Al2O3 [Pbcn], Mn on Al's site; r2SCAN, against HSE06's band edges; defect's donor level, below the conduction-band bottom 4.50 eV; defect's acceptor level, above the valence-band top 4.10 eV; defect's deepest level, from the nearer band edge 3.39 eV
Hf<sub>2</sub>ZrTi<sub>3</sub>N<sub>6</sub> [C2/m], at 12 GPa; PET-OMat-S (machine-learned potential); lowest optical phonon at the zone centre (negative if imaginary) 102.8 cm⁻¹
AgInGeSe4 [I-4], electrons; HSE06 with spin–orbit coupling; highest power factor over relaxation time (300 K) 1.8 ×10¹⁰ W/(m K² s); highest power factor over relaxation time (600 K) 5.7 ×10¹⁰ W/(m K² s); highest power factor over relaxation time (900 K) 14 ×10¹⁰ W/(m K² s)
SrAu<sub>5</sub>Sb<sub>2</sub> [Immm]; r²SCAN; plasma frequency 4.51 eV; rms Fermi velocity 7.36 ×10⁵ m/s; resistivity times mean free path 18.7 ×10⁻¹⁶ Ω m²; lowest plasma frequency 4.10 eV; highest plasma frequency 4.94 eV; resistivity times mean free path along best axis 15.9 ×10⁻¹⁶ Ω m²
Ni<sub>2</sub>RhZnN [P4/mmm]; r²SCAN; volume 11.2 Å³ per atom
C7H7MnN7O [Cc]; r2SCAN+rVV10; magnetic moment 0.00 μB per atom
a-Si<sub>36.36</sub>N<sub>18.18</sub>O<sub>45.45</sub>, Y<sub>Si</sub> center, mean over sites, Fermi level at the valence band's top, against hcp Y and Si; r²SCAN (remark: the same calculation in HSE06 failed its lab check in oxides; a learned potential made the glass); formation energy (charge 0) 1.31 eV; formation energy (charge -1) 2.20 eV
hexagonal WN(10-10)/cubic Rb<sub>2</sub>Te(111), lattice match 3; r2SCAN+rVV10 with HSE06 band edges (remark: this method failed a lab check: a barrier's change between two metals on one substrate); electron barrier 2.30 eV; hole barrier 0.218 eV
Rb3Ag2FeF9 [P-3m1]; r2SCAN+U; mean Bader charge (Rb) 0.91 e; mean Bader charge (Ag) 1.02 e; mean Bader charge (Fe) 2.11 e; mean Bader charge (F) -0.77 e
Rb<sub>3</sub>MnGe<sub>2</sub>Br<sub>9</sub> [P-3m1]; r2SCAN+U+rVV10; energy above hull 33 meV/atom; density 4.09 g/cm³
LuMn<sub>2</sub>Ge<sub>2</sub> [I4/mmm]; r²SCAN; electrons per atom (filled shells, Ge 4s) 1.4; band centre from the Fermi level (filled shells, Ge 4s) -9.48 eV; electrons per atom (filled shells, Ge 4p) 3.3; band centre from the Fermi level (filled shells, Ge 4p) -3.51 eV
Cd(0001)–ZrC(001) (rock salt type) interface; r2SCAN+rVV10; work of separation 1.49 J/m²; work of adhesion (at most twice the metal's surface energy) 0.92 J/m²; contact angle 0 degrees; spacing 2.88 Å